[learned potential, on a structure that it relaxed and DFT didn't] MnFePd6 (space group P4/mmm), (112) surface: adsorption energy of CO predicted by a machine-learned interatomic potential on its own optimized structure, with no DFT optimization = -1.63 eV